Computed values

We ran r2SCAN+rVV10 on Li3PrSb2 (P-3m1, No. 164) and found that its unit cell volume (Z = 1) is 134.8 Å³.

We ran HSE on AgBiO$_8$W$_2$ (No. 12) and found that its unit cell volume is 658.6 Å³ and its number of atoms in the cell is 48.

We ran GGA-PBEsol on C15 Al$_2$Sc and found that its unit cell volume is 426.9 Å³ and its number of atoms in the cell is 24.

When Ni$_7$RuSi$_8$ (No. 8) is calculated with r²SCAN, the unit cell volume (Z = 2) is 389.2 Å³ and the volume per atom is 12.16 Å³.

When BaSnPoO6 (P312) is calculated with r²SCAN, the unit cell volume is 151.0 Å³ and the number of formula units Z is 1.

We ran r2SCAN+rVV10 on FI$_3$Pu$_2$ (No. 12) and found that its unit cell volume is 842.2 Å³, its number of atoms in the cell is 24 and its volume per atom is 35.09 Å³.

When Tl2NiCl8 (C2/m) is calculated with r2SCAN+U+rVV10, the unit cell volume is 561.9 Å³ and the number of formula units Z is 2.

We ran r2SCAN+rVV10 on C$_{10}$H$_{17}$IO$_5$ (No. 4) and found that its unit cell volume is 606.5 Å³ and its number of formula units Z is 2.

When Rh$_2$Ti (No. 65) is calculated with BEEF-vdW, the unit cell volume is 176.0 Å³ and the number of atoms in the cell is 12.

When In$_3$Ir$_2$Mg$_3$Rh (No. 189) is calculated with r2SCAN+SOC, the unit cell volume is 157.1 Å³, the number of formula units Z is 1 and the volume per atom is 17.46 Å³.

When CsF$_7$Sc$_2$ (No. 123) is calculated with r²SCAN, the unit cell volume (Z = 1) is 176.5 Å³ and the volume per atom is 17.65 Å³.

When Mo$_3$O$_5$ (No. 165) is calculated with r2SCAN+U, the unit cell volume is 561.6 Å³ and the number of atoms in the cell is 48.

We ran HSE06+D3 on COSe (No. 160) and found that its unit cell volume (hexagonal axes) is 230.9 Å³ and its number of formula units Z is 3.

We ran GGA-PBEsol on HfSi6C7 (Imm2) and found that its unit cell volume (28 atoms) is 308.5 Å³.

We ran r²SCAN on S$_3$Sc$_5$Se$_2$Si (No. 12) and found that its unit cell volume (Z = 2) is 455.8 Å³ and its volume per atom is 20.72 Å³.

We ran MACE-MPA-0+D3(BJ) (machine-learned potential) on PbCl4 (C2/c) and found that its unit cell volume is 606.5 Å³ and its number of formula units Z is 4.

We ran LDA on B19 CdMg and found that its unit cell volume is 77.69 Å³ and its number of formula units Z is 2.

We ran revTPSS on KCu4AsS4 (P21) and found that its unit cell volume is 379.6 Å³, its number of atoms in the cell is 20 and its volume per atom is 18.98 Å³.

When C$_2$I$_9$La$_5$ (No. 2) is calculated with r2SCAN+rVV10, the unit cell volume is 1139 Å³ and the number of formula units Z is 2.

We ran HISS on Ca$_6$In$_2$O (No. 225) and found that its unit cell volume is 1005 Å³, its number of atoms in the cell is 36 and its volume per atom is 27.91 Å³.

When AgAuBr$_2$ (No. 12) is calculated with r2SCAN+rVV10, the unit cell volume (8 atoms) is 216.1 Å³ and the volume per atom is 27.01 Å³.

We ran r²SCAN on MoPd$_6$Ti (No. 194) and found that its unit cell volume (Z = 2) is 237.6 Å³.

We ran rev-vdW-DF2 on Ni$_2$Pt (No. 139) and found that its unit cell volume (Z = 2) is 74.31 Å³.

When Ni3InSnSe2 (R-3m) is calculated with r2SCAN+rVV10, the unit cell volume (hexagonal axes, 21 atoms) is 352.4 Å³ and the volume per atom is 16.78 Å³.